CsZnAlS3 [Amm2] | PBEsol | volume per atom 24.1 Å³/atom
La2CI2 [R-3m] | r2SCAN+rVV10 | volume per atom 31.5 Å³/atom
TaVO5 (1 0 0) [Pmn21, #31], d_slab = 7.5 Å | PBE | surface formation energy 0.37 J/m2
fcc Ni | r2SCAN | net magnetization 0.72 μB/atom [experiment: saturation moment per atom = 0.616 μB (near 0 K)]
minrecordite CaZn(CO3)2 | r2SCAN | net magnetization 0.00 μB/atom
SrI2 [Pnma, #62] | r2SCAN+rVV10 | dn_avg/dP 70.13 10⁻³ per GPa | largest stress-optical coefficient 21.9 per TPa | highest AO figure of merit for longitudinal acoustic waves 164.05 10⁻¹⁵ s³/kg | highest value of the Brillouin figure n⁷p²/(ρv) 700.5 10⁻⁹ m² s/kg
LiYbO2 [I41/amd, #141] | r2SCAN | density ρ 7.35 g cm⁻³ | energy above the convex hull of competing phases 15 meV atom⁻¹ | cohesive energy 5.23 eV/atom
K2PtO2 [Immm, #71] | r2SCAN | density ρ 6.18 g cm⁻³ | energy above the convex hull of competing phases -40 meV atom⁻¹ | cohesive energy 3.82 eV/atom
TiAlN [P31m, #157] | PBE | calculated band-gap energy 0.00 eV
CdCl2 [Pnnm, #58], in the CaCl2 lattice | PBEsol (remark: doubtful: a control may not isolate what it is meant to, or may not be quite as described) | bulk modulus B0 17 GPa
HfO2: monoclinic HfO2 with 3 O added, in charge state −2, structure 1992ca | PBEsol | E_rel (start = 0) 0.00 eV
AgPbF6 [P-1, #2] | r2SCAN+rVV10 | density ρ 6.09 g cm⁻³ | energy above the convex hull of competing phases 17 meV atom⁻¹ | cohesive energy 3.25 eV/atom
Ga4Te [P-3m1], (0001) surface | r2SCAN | work function Φ 4.59 eV
LiAlTe2 [I-42d, #122] | r2SCAN+rVV10 | lowest optical phonon frequency ω_opt(Γ) 53 cm-1 | max. Gamma-point phonon frequency (incl. LO/TO splitting) 358 cm-1 | mean polar phonon frequency 236 cm-1
Hf2Pd [I4/mmm, #139], +1% (001) biaxial strain, out-of-plane dimension fixed | SevenNet-0 (machine-learned potential) | min. optical phonon freq. at Γ (imag. as negative) 71.79 cm-1
PtGe [P63/mmc, #194] | LDA | min. optical phonon freq. at Γ (imag. as negative) 57.12 cm-1